Computed values

Boltzmann equation in PET-OMAD, on a structure that the potential relaxed and DFT didn't predicts that Cu1 Rb3 Se4 Ti1 (P2/c, No. 13) (temperature: 200) has a mean LTC at 200 K (phonon Boltzmann equation, machine-learned force field) of 0.30 W/(m·K), a BTE-calculated κ_latt in the direction of easiest heat flow at 200 K (ML interatomic potential) of 0.44 W/(m·K), a lattice thermal conductivity along the least conductive direction at 200 K (BTE, machine-learned potential) of 0.19 W/(m·K), a κL,max/κL,min at 200 K (MLIP, BTE) of 2.38, a directionally averaged lattice thermal conductivity κL of the isotopically pure crystal at 200 K from the phonon BTE with an ML potential of 0.30 W/(m·K) and an average phonon linewidth-to-frequency ratio at 200 K from the Boltzmann transport equation with a machine-learned interatomic potential of 6.4 %.